Calculated properties

rSCAN predicts that Pd2CoFe (Fm-3m) (remark: another spin order may be lower) has a total magnetic moment of 5.77 μB/formula unit.
r2SCAN predicts that WMnCuO6 (P-421m) has a total magnetic moment of 0.00 μB per formula unit.